{"compound": "Au₃Sb₄P₈IF₄₈", "space_group": "P1̄, no. 2", "method": "HSE06+D3", "theoretical density [g/cc]": 3.67}
{"compound": "Hf3Fe2In3", "space_group": "P31m", "system": "Ga substituting for In, 1 in 9", "method": "r²SCAN", "near-Fermi-level density of states (DOS, window half-width ≈ 0.4 eV) [states/eV per atom]": 0.704}